Calculations on Sb$_2$SiO$_5$ in Cmc2$_1$, #36 with r²SCAN+rVV10 with the gap of HSE06, with independent particles yield a film's extinction coefficient k at 193 nm of 1.02 and a film's refractive index n at 193 nm of 2.35.
With r²SCAN+rVV10, with independent particles, we obtain for La$_3$Bi$_2$Se in P$\bar{3}$m1, #164 a film's extinction coefficient k at 193 nm of 2.16 and a film's refractive index n at 193 nm of 1.52.